r²SCAN predicts that GdThBi2 in R-3m has a mean atomic volume of 33 Å3/atom.
r²SCAN gives Sr3CaO4 in Pm-3m (-0.5% uniaxial strain along [001]) a mean atomic volume of 16 Å3/atom.